Calculated properties

AlNi5Mn2 (Fmmm, no. 69)
functional: r²SCAN
net magnetic moment: 0.00 μB/atom

Al9Pd2Ca3 (Immm, no. 71)
functional: r2SCAN+rVV10
net magnetic moment: 0.00 μB/atom